Computed values

Calculations on the orthorhombic CdZnSe₂ (015) surface in Pnma, #62 (top layer CdSe, then Se, from the bulk band edges) with HSE yield a surface electron affinity χ of 4.10 eV.
Calculations on the trigonal Cs₃As₅O₉ (11-20) surface in P31m, #157 (top layer 2 Cs, then 2 O, from the bulk band edges) with HSE yield a surface electron affinity χ of 0.39 eV.
Calculations on the monoclinic LaCoC (010) surface in P2₁/c, #14 (6.2 Å film) with r2SCAN+rVV10 yield a surface electron affinity χ of 2.34 eV.
With HSE, we obtain for the (01-18) surface of InAlAs2 in R3m (ending in InAlAs over As, from the bulk band edges) a surface electron affinity χ of 3.84 eV.
Calculations on the tetragonal In₃AlSb₄ (110) surface in I-42m, #121 (top layer Sb, then 2 In, from the bulk band edges) with r2SCAN+rVV10 yield a surface electron affinity χ of 4.20 eV.
Calculations on the orthorhombic TlCuHfS₃ (021) surface in Cmcm, #63 (top layer Cu, then S, from the bulk band edges) with HSE yield a surface electron affinity χ of 3.34 eV.
With HSE, we obtain for the tetragonal Cu₄SiP₈ (100) surface in I4₁/a, #88 (top layer P, then Cu, from the bulk band edges) a surface electron affinity χ of 3.41 eV.
Calculations on the quadruple perovskite CaCu₃Mn₄O₁₂ (310) surface (top layer 2 Cu (out of Cu₂Mn₂), then 3 O, from the bulk band edges) with HSE yield a surface electron affinity χ of 4.62 eV.
With HSE, we obtain for the (001) surface of LaAlO3 in Imma (ending in half a plane of O over O, from the bulk band edges) a surface electron affinity χ of 2.40 eV.
With HSE, we obtain for the tetragonal CaSnO₂S (100) surface in P4mm, #99 (top layer SnOS, then CaO, from the bulk band edges) a surface electron affinity χ of 5.42 eV.
With HSE, we obtain for the monoclinic Sr₃WO₆ (111) surface in C2/m, #12 (top layer O, then O and O, from the bulk band edges) a surface electron affinity χ of 1.97 eV.
With r2SCAN+D3(BJ)-ATM, we obtain for the tetragonal Cu₂O (101) surface in P4₃2₁2, #96 (7.0 Å film) (remark: doubtful: the cells may differ in a second way, such as a distortion that only some of them made, so their differences needn't come from the stated change) a surface electron affinity χ of 4.41 eV. Experimentally, Cu2O (cuprite, Pn-3m) has a surface electron affinity of 3.1 eV (300 K, approximate value).